Computed values

crystal, space group, method, result
rhombohedral BaPuO2, "R-3m, no. 166", r2SCAN+U, colour CIELAB (L*) 61; colour CIELAB (a*) 9; colour CIELAB (b*) 18; colour CIELAB (C*) 21
trigonal Co2BiO6, "P-31m, no. 162", HSE06, calculated band gap 0.00 eV